PET-OMAD-S (machine-learned potential) predicts that LaSe2 (lanthanum diselenide) in C2/m, No. 12 has a unit-cell volume of 346.3 Å³ and a number of formula units Z of 4.
PBEsol predicts that Y3Zn2In3 in P-62m, No. 189 has a unit cell volume (8 atoms) of 184.8 Å³.
vdW-DF2 predicts that ZrTaSnSe6 in P3m1 has a conventional cell volume (Z = 1) of 251.3 Å³ and a volume per atom of 27.92 Å³.
HSE06 gives B19 TiPd in Pmma, No. 51 a cell volume of 61.42 Å³ and a number of atoms in the cell of 4.